Computed values

* HfO6Sr2Ti (space group P4/mmm): GGA-PBE unit cell volume 132.1 Å³, number of formula units Z 1
* Na2InAlTe4 (space group I-4): HSE06 hybrid DFT unit cell volume 580.0 Å³, number of atoms in the cell 16